Simulation summary

When Fe–Co–Al–B metallic glass (49 at.% Fe, 20 at.% Co, 16 at.% Al and 15 at.% B) is calculated with DFT (r2SCAN) (remark: a learned potential made the glass), the mass per unit volume is 6.77 g/cc.

When La1 Mn1 Sn2 Ti1 (I-4m2) is calculated with DFT (PBEsol) (remark: doubtful), the theoretical density is 7.019 g/cc, the avg. NN distance r_NN is 2.834 angstrom, the lattice parameter a is 4.293 angstrom, the lattice parameter c is 12.30 angstrom and the average Sn-site bond length (5 nearest neighbors) is 2.735 angstrom.

When B1 Er1 Ni1 Rh2 (P4/mmm) is calculated with DFT (r2SCAN), the theoretical density is 10.78 g/cc, the ΔE vs. competing phases is -31 meV atom⁻¹ and the electronic density of states at the Fermi level N(E_F) is 0.05 per eV per atom.

When MgCdTe2 (P-6m2) (2 + 2 superlattice) is calculated with DFT (r2SCAN), the theoretical density is 5.928 g/cc, the avg. NN distance r_NN is 3.006 angstrom, the lattice parameter a is 4.267 angstrom, the lattice parameter c is 13.93 angstrom, the average distance between Mg and its 6 nearest neighbours is 2.992 angstrom and the average distance between Cd and its 6 nearest neighbours is 3.041 angstrom.